DFT results

Q: What does r2SCAN + spin-orbit coupling give for Hf2FeNi9 in No. 123?
A: The magnetic polarization J (spin only) is 0.44 T.

Task: estimate the r2SCAN + spin-orbit coupling result for Ni2PdCu3 in R-3m.
Answer: magnetic polarization J (spin only) 0.22 T

Q: What does r2SCAN + spin-orbit coupling give for Fe5Sn in No. 12?
A: The magnetic polarization J (spin only) is 1.92 T.

Task: estimate the r2SCAN + spin-orbit coupling result for NbCo5 in No. 216.
Answer: magnetic polarization J (spin only) 1.22 T

Task: estimate the r2SCAN + spin-orbit coupling result for LaFe2Si in No. 160.
Answer: magnetic polarization J (spin only) 0.57 T

Task: estimate the r2SCAN + spin-orbit coupling result for Cs2LiGdI6 in No. 225.
Answer: magnetic polarization J (spin only) 0.19 T

Task: estimate the r2SCAN + spin-orbit coupling result for Sc6Fe2In in No. 71.
Answer: magnetic polarization J (spin only) 0.08 T

Task: estimate the r2SCAN + spin-orbit coupling result for Ni4Rh in No. 87.
Answer: magnetic polarization J (spin only) 0.82 T

Task: estimate the r2SCAN + spin-orbit coupling result for MnCoZnGa in No. 121.
Answer: magnetic polarization J (spin only) 0.91 T

Q: What does r2SCAN + spin-orbit coupling give for CrNi5 in No. 189?
A: The magnetic polarization J (spin only) is 0.99 T.

Q: What does r2SCAN + spin-orbit coupling give for Li2SrMnCl6 in No. 146?
A: The magnetic polarization J (spin only) is 0.25 T.

Q: What does r2SCAN + spin-orbit coupling give for VCr3Ir12 in P4/mmm?
A: The magnetic polarization J (spin only) is 0.23 T.

Q: What does r2SCAN + spin-orbit coupling give for Cr5B2P in No. 140?
A: The magnetic polarization J (spin only) is 0.59 T.

Q: What does r2SCAN + spin-orbit coupling give for Hf3Co7Ni2 in No. 166?
A: The magnetic polarization J (spin only) is 0.65 T.

Task: estimate the r2SCAN + spin-orbit coupling result for ScTaVO6 in No. 102.
Answer: magnetic polarization J (spin only) 0.12 T

Q: What does r2SCAN + spin-orbit coupling give for Rh2NiSb in Pmmn?
A: The magnetic polarization J (spin only) is 0.19 T.

Task: estimate the r2SCAN + spin-orbit coupling result for FeNi5Ir6 in No. 71.
Answer: magnetic polarization J (spin only) 0.13 T

Q: What does r2SCAN + spin-orbit coupling give for FeNi6Pd in P4/mmm?
A: The magnetic polarization J (spin only) is 0.98 T.

Q: What does r2SCAN + spin-orbit coupling give for ScFe5Al7 in No. 44?
A: The magnetic polarization J (spin only) is 0.65 T.

Task: estimate the r2SCAN + spin-orbit coupling result for CrHfN2 in No. 141.
Answer: magnetic polarization J (spin only) 0.80 T

Task: estimate the r2SCAN + spin-orbit coupling result for Hf5FeCo4 in No. 123.
Answer: magnetic polarization J (spin only) 0.30 T

Task: estimate the r2SCAN + spin-orbit coupling result for Sc4Co2Ga5 in No. 10.
Answer: magnetic polarization J (spin only) 0.07 T

Task: estimate the r2SCAN + spin-orbit coupling result for YTa2Fe3 in No. 123.
Answer: magnetic polarization J (spin only) 0.14 T

Task: estimate the r2SCAN + spin-orbit coupling result for MnPdAs in No. 62.
Answer: magnetic polarization J (spin only) 0.97 T

Q: What does r2SCAN + spin-orbit coupling give for Ni7Pd3 in No. 12?
A: The magnetic polarization J (spin only) is 0.66 T.

Task: estimate the r2SCAN + spin-orbit coupling result for HfCo4Pd in No. 216.
Answer: magnetic polarization J (spin only) 0.95 T

In experiments on Fe3B (I-4), the saturation magnetisation is 1.61 T (tetragonal, 298 K).
Task: estimate the r2SCAN + spin-orbit coupling result for tetragonal Fe3B in I-4.
Answer: magnetic polarization J (spin only) 2.15 T

Task: estimate the r2SCAN + spin-orbit coupling result for VNiRuPt in No. 47.
Answer: magnetic polarization J (spin only) 0.15 T

Task: estimate the r2SCAN + spin-orbit coupling result for Mn3Pt12Al in P4/mmm.
Answer: magnetic polarization J (spin only) 0.68 T

Q: What does r2SCAN + spin-orbit coupling give for Co6NiPt12 in No. 148?
A: The magnetic polarization J (spin only) is 0.77 T.

Task: estimate the r2SCAN + spin-orbit coupling result for CrMnAs2 in No. 51.
Answer: magnetic polarization J (spin only) 1.15 T

Q: What does r2SCAN + spin-orbit coupling give for Co13Rh3 in No. 187?
A: The magnetic polarization J (spin only) is 1.72 T.